Calculated properties

Calculations on SrCaCo4Ge4 in Cmmm with HSEsol yield a density of states within about 0.2 eV of the Fermi level of 0.217 states/eV per atom. With GGA-PBEsol, we obtain for cubic WSi in P2₁3, cubic (+4.5% uniaxial strain along [111]) a density of states within about 0.2 eV of the Fermi level of 0.611 states/eV per atom, an energy relative to the unstrained cell of 29.41 meV/atom and a uniaxial stress, positive in tension of 14.43 GPa. With OFR2, we obtain for cubic Cu₃Ga in Fm3̄m, cubic a density of states within about 0.2 eV of the Fermi level of 0.267 states/eV per atom and a mean Fermi velocity of 11.74 10⁵ m/s. Experimentally, Pt (Fm-3m) has a plasma energy of 5.1 eV. With r2SCAN+rVV10, we obtain for platinum (Pt) a density of states within about 0.2 eV of the Fermi level of 1.746 states/eV per atom, a mean Fermi velocity of 4.329 10⁵ m/s, a Drude plasma energy (mean over directions) of 8.925 eV and a resistivity times mean free path, ρλ (mean over directions) of 3.565 10⁻¹⁶ Ω m². With DFT-LDA, we obtain for the (10-10) surface of Mg4Rh2Ag3 in P-3m1 (15.4 Å film) a density of states within about 0.2 eV of the Fermi level of 0.374 states/eV per atom. With r2SCAN-L, we obtain for rhombohedral Ta₂CoNi₃ in R3̄m, rhombohedral a density of states within about 0.2 eV of the Fermi level of 1.276 states/eV per atom. With r²SCAN, we obtain for the (100) surface of monoclinic Pd₂Au₃Sn₂ in C2/m, monoclinic (4.6 Å film) a density of states within about 0.2 eV of the Fermi level of 0.511 states/eV per atom. Calculations on PtRhNiAl3 in P4mm with BLYP yield a density of states within about 0.2 eV of the Fermi level of 0.368 states/eV per atom. Calculations on AlB4NP4 in R3m (at 20 GPa) with HISS yield a density of states within about 0.2 eV of the Fermi level of 0.131 states/eV per atom. With BEEF-vdW, we obtain for the (001) surface of monoclinic Sc₃Zr₂Co₂ in C2/m, monoclinic (14.9 Å film) a density of states within about 0.2 eV of the Fermi level of 1.354 states/eV per atom. With r2SCAN+D3(BJ)-ATM, we obtain for the (100) surface of orthorhombic V₅Al in Cmmm, orthorhombic (4.3 Å film) a density of states within about 0.2 eV of the Fermi level of 1.134 states/eV per atom. Calculations on tetragonal ScNb₄Cu in P4/mmm, tetragonal with r2SCAN+SOC yield a density of states within about 0.2 eV of the Fermi level of 0.975 states/eV per atom. Calculations on monoclinic PtTaSe₄ in C2/m, monoclinic with r2SCAN+rVV10 yield a density of states within about 0.2 eV of the Fermi level of 0.520 states/eV per atom. With r²SCAN, we obtain for tetragonal Mn₄Ni in I4/m, tetragonal a density of states within about 0.2 eV of the Fermi level of 1.248 states/eV per atom. With GGA-PBEsol, we obtain for the (101̄0) surface of hexagonal ScPd₂Sn in P6₃/mmc, hexagonal (3.9 Å film) a density of states within about 0.2 eV of the Fermi level of 0.602 states/eV per atom. With SCAN, we obtain for AlB2-type zirconium diboride in P6/mmm, hexagonal (+1% biaxial strain in the (10-10) plane) a density of states within about 0.2 eV of the Fermi level of 0.099 states/eV per atom, an energy relative to the unstrained cell of 3.799 meV/atom and a mean in-plane stress, positive in tension of 5.833 GPa. With r²SCAN, we obtain for tetragonal Ti₃GeSi₅ in I4mm, tetragonal a density of states within about 0.2 eV of the Fermi level of 0.692 states/eV per atom. Calculations on Hf3ZrBi2As2 in P3m1 with r²SCAN yield a density of states within about 0.2 eV of the Fermi level of 0.256 states/eV per atom. With HSE, we obtain for tetragonal Nb₅Ni in P4/mmm, tetragonal a density of states within about 0.2 eV of the Fermi level of 0.865 states/eV per atom. With OFR2, we obtain for hexagonal Mn₅Pd in P6̄2m, hexagonal a density of states within about 0.2 eV of the Fermi level of 1.344 states/eV per atom. Calculations on tetragonal AuCu₄ in I4/mmm, tetragonal with MS0 yield a density of states within about 0.2 eV of the Fermi level of 0.292 states/eV per atom. Calculations on 1T-TaS2 in P-3m1 (-1.5% uniaxial strain along [11-20]) with DFT-LDA yield a density of states within about 0.2 eV of the Fermi level of 0.468 states/eV per atom and a mean Fermi velocity of 5.639 10⁵ m/s. Calculations on MnRuZn4 in P4/mmm with r²SCAN (remark: doubtful: it relaxed to a cell whose proportions differ from the given one's by over 8%) yield a density of states within about 0.2 eV of the Fermi level of 0.521 states/eV per atom, a spin polarisation near the Fermi level of -27.30 %, a shear modulus (Hill average) of 44.32 GPa, a Young's modulus (Hill average) of 117.3 GPa, an elastic constant C11 of 127.0 GPa and an elastic constant C12 of 98.76 GPa. With AM05, we obtain for Si4CSn3 in Pmm2 (+2% biaxial strain in the (001) plane) a density of states within about 0.2 eV of the Fermi level of 0.163 states/eV per atom.